{"formula": "CuRhO₂", "sg": "C2/m", "xc": "PBEsol", "unit cell volume [Å³]": 92.28, "number of formula units Z": 2}
{"formula": "KNaPtTe₂", "sg": "Cmc2₁", "xc": "r2SCAN+rVV10", "cell volume V [Å³]": 588.8, "number of atoms in the cell": 20}
{"formula": "Y₂MnFe₃Al₄C₂", "sg": "Fmmm", "xc": "PBEsol", "cell volume V (Z = 4) [Å³]": 645.1, "volume per atom [Å³]": 13.44}
{"formula": "PbCu4(AsO4)3", "sg": "P-1", "xc": "r2SCAN+U", "volume of the unit cell (40 atoms) [Å³]": 498.8, "volume per atom [Å³]": 12.47}
{"formula": "InOsO4", "sg": "P21212", "xc": "r2SCAN", "conventional cell volume [Å³]": 140.4, "number of formula units Z": 2}
{"formula": "CaB2O4", "sg": "Pbcn", "xc": "PBEsol", "volume of the conventional unit cell [Å³]": 306.3, "number of formula units Z": 4}
{"formula": "Zr3VC4", "sg": "Pm-3m", "xc": "r2SCAN", "cell volume (Z = 1) [Å³]": 97.16}
{"formula": "face-centered cubic Ar", "xc": "r2SCAN+D3(BJ)", "remark": "doubtful: two programs disagree under rVV10", "cell volume (4 atoms) [Å³]": 148.5}
{"formula": "TaWNb₂P₄", "sg": "Fmm2", "xc": "PET-OMat-S (machine-learned potential)", "unit-cell volume (32 atoms) [Å³]": 501.8}
{"formula": "LuEu₂Ni₇C₂", "sg": "P6₃/mmc", "xc": "PBE+U", "cell volume V [Å³]": 327.1, "number of formula units Z": 2}
{"formula": "NbVRu", "sg": "I4mm", "xc": "HSE06", "volume of the unit cell (6 atoms) [Å³]": 88.24, "volume per atom [Å³]": 14.71}
{"formula": "MgRuIr₆", "sg": "P4/mmm", "xc": "r2SCAN", "unit cell volume (8 atoms) [Å³]": 113.8}
{"formula": "corundum-type V2O3", "sg": "R-3c", "xc": "r2SCAN", "unit cell volume (hexagonal axes) [Å³]": 301.7, "number of atoms in the cell": 30}
{"formula": "ordered Rb₀.₅K₀.₅Cu₂Cl₂I", "sg": "Pm", "xc": "PET-OMat-S (machine-learned potential)", "volume of the conventional unit cell (12 atoms) [Å³]": 330.2}
{"formula": "Li7Pt2Ag9Sn6", "sg": "P3m1", "xc": "r2SCAN", "cell volume [Å³]": 418.3, "number of atoms in the cell": 24, "volume per atom [Å³]": 17.43}
{"formula": "Al₄SbN₃", "sg": "Cm", "xc": "PBEsol", "conventional cell volume (Z = 2) [Å³]": 237.2}
{"formula": "Ni₉Sn₂Sb", "sg": "I4/mmm", "xc": "SevenNet-l3i5 (machine-learned potential)", "cell volume (24 atoms) [Å³]": 311.1}
{"formula": "LiNbO3-type MgTiO₃", "xc": "SCAN", "cell volume V (hexagonal axes) [Å³]": 303.7, "number of formula units Z": 6, "volume per atom [Å³]": 10.12}
{"formula": "YCuPb", "sg": "P6₃mc", "xc": "r2SCAN", "unit-cell volume (6 atoms) [Å³]": 134.4, "volume per atom [Å³]": 22.40}
{"formula": "BaLaCu₂O₄", "sg": "Cmmm", "xc": "HSE06", "volume of the unit cell (Z = 4) [Å³]": 500.2}
{"formula": "VOS", "sg": "Pmn2₁", "xc": "PBEsol", "unit cell volume (Z = 2) [Å³]": 78.71}
{"formula": "In2Ga2As3N", "sg": "Fmm2", "xc": "PBEsol", "volume of the unit cell [Å³]": 694.0, "number of formula units Z": 4}
{"formula": "Hf3NiP", "sg": "Cmcm", "xc": "BEEF-vdW", "cell volume [Å³]": 373.7, "number of formula units Z": 4}
{"formula": "HfTi₂W₃N₆", "sg": "P3m1", "xc": "r2SCAN", "unit-cell volume (12 atoms) [Å³]": 122.7}